Q: What does PBE+D3(BJ) give for Sn₂Cu intermetallic (#225)?
A: The volume of the conventional unit cell is 262.9 Å³ and the number of atoms in the cell is 12.

Q: What does r2SCAN+rVV10 give for the potassium yttrium manganese oxide KY₂MnO₅ (#71)?
A: The unit cell volume is 239.8 Å³ and the number of formula units Z is 2.

Q: What does DFT (PBEsol) give for CoNiCuAl intermetallic (#119)?
A: The unit cell volume is 89.66 Å³ and the number of atoms in the cell is 8.

Q: What does vdW-DF2 give for Al₂In₂NP₃ (#38)?
A: The unit cell volume is 347.3 Å³ and the number of formula units Z is 2.

Q: What does r2SCAN+rVV10 give for S₄Te₂Zr₃ (#156)?
A: The cell volume (9 atoms) is 229.5 Å³.

Task: estimate the DFT (r2SCAN) result for the cesium cadmium fluoride Cs₄Cd₃F₁₀ (#139).
Answer: unit cell volume 654.2 Å³ and number of formula units Z 2

Task: estimate the DFT (r2SCAN) result for Y₃Ag₂Al₄ intermetallic (#12).
Answer: volume of the conventional unit cell 387.2 Å³, number of atoms in the cell 18 and volume per atom 21.51 Å³

Q: What does PET-OMat-S (machine-learned potential) give for wurtzite InN (P63mc)?
A: The volume of the conventional unit cell is 64.35 Å³ and the number of atoms in the cell is 4.

Q: What does DFT (PBE) give for the hafnium nickel phosphide Hf₂Ni₁₂P₇ (#174)?
A: The conventional cell volume is 249.5 Å³ and the number of formula units Z is 1.

Task: estimate the MACE-MPA-0 (machine-learned potential) result for the magnesium palladium aluminum germanide Mg₃PdAl₃Ge₂ (#189).
Answer: cell volume V 161.9 Å³ and number of atoms in the cell 9

Task: estimate the PET-MAD-S 1.6 (machine-learned potential) result for SrLa₂Cu₃Ag₃ intermetallic (#189).
Answer: unit cell volume (9 atoms) 208.0 Å³

Task: estimate the DFT (PBEsol) result for YAu₃ intermetallic (#59).
Answer: cell volume V 153.1 Å³ and number of atoms in the cell 8